| Crystal | Space group | Functional | Result |
|---|---|---|---|
| Nb2VO5 | P1 | r2SCAN+U | cell volume (16 atoms) 186.2 Å³ |
| MgGe(BO3)2 | R-3 | HSE06 | cell volume (hexagonal axes, Z = 3) 261.0 Å³ |